Simulation summary

PbSc2S4 (space group Pnma) was studied in r2SCAN meta-GGA, where its stiffness coefficient c11 equals 103 GPa, its stiffness coefficient c12 equals 40.8 GPa, its stiffness coefficient c13 equals 55.4 GPa, its stiffness coefficient c22 equals 137 GPa, its stiffness coefficient c23 equals 53.5 GPa and its stiffness coefficient c33 equals 136 GPa. Within r2SCAN meta-GGA, YHfCu2Ga2 (space group P-6m2) is found to have a stiffness coefficient c11 of 218 GPa, a stiffness coefficient c12 of 64.9 GPa, a stiffness coefficient c13 of 67.8 GPa, a stiffness coefficient c33 of 143 GPa and a stiffness coefficient c44 of 67.7 GPa.